Calculated properties

We ran r²SCAN on EuMg2Cu9 (P6_3/mmc, #194) and found that its volume of the unit cell (24 atoms) is 348.7 Å³.
We ran r²SCAN on La3OsO7 (Cmcm) and found that its volume of the unit cell is 642.8 Å³, its number of formula units Z is 4 and its volume per atom is 14.61 Å³.
When MgVRu2 (Fm-3m, #225) is calculated with r²SCAN, the volume of the unit cell is 220.5 Å³ and the number of formula units Z is 4.
We ran r²SCAN on LiSrIrH6 (F-43m, #216) and found that its volume of the unit cell is 391.3 Å³ and its number of formula units Z is 4.
When SnGeSe2 (P4/mmm, #123) is calculated with r2SCAN+rVV10, the volume of the unit cell is 97.40 Å³ and the number of formula units Z is 1.
We ran PET-OMat-S (machine-learned potential) on VMoPtNi (Pmmm) and found that its volume of the unit cell is 54.73 Å³, its number of formula units Z is 1 and its volume per atom is 13.68 Å³.
We ran r2SCAN+rVV10 on permingeatite (Cu3SbSe4) and found that its volume of the unit cell is 356.8 Å³, its number of atoms in the cell is 16 and its volume per atom is 22.30 Å³.
When scheelite-type BaWO4 (I41/a) is calculated with r²SCAN, the volume of the unit cell (24 atoms) is 404.6 Å³.
We ran RPBE on NbTiMo (I4mm, #107) and found that its volume of the unit cell (Z = 2) is 103.4 Å³.
We ran r2SCAN+rVV10 on InAlTe2 (Cm, #8) and found that its volume of the unit cell is 501.4 Å³ and its number of formula units Z is 4.
We ran GGA-PBE on CaAl2SiO6 (C2, #5) and found that its volume of the unit cell (40 atoms) is 434.8 Å³.
We ran MACE-MPA-0 (machine-learned potential) on W3Ti (Pm-3n, #223) and found that its volume of the unit cell is 130.2 Å³ and its number of formula units Z is 2.
When BiCuNi2O6 (P-1) is calculated with r2SCAN+U+rVV10, the volume of the unit cell (20 atoms) is 205.8 Å³.
We ran DFT-LDA on MgCdZnO3 (Cm, #8) and found that its volume of the unit cell is 310.5 Å³, its number of atoms in the cell is 24 and its volume per atom is 12.94 Å³.
We ran r²SCAN on Sc2BiS (R-3m, #166) and found that its volume of the unit cell (hexagonal axes, Z = 3) is 263.3 Å³ and its volume per atom is 21.94 Å³.
When cubic perovskite CsCaF3 (Pm-3m) is calculated with GGA-PBE, the volume of the unit cell is 95.96 Å³ and the number of formula units Z is 1.